Compound, Symmetry, Functional, Unit cell volume [Å³], Number of atoms in the cell, Volume per atom [Å³]
SnInCu, "P42/mmc, #131", DFT-HSE06, 130.3, 6, 21.72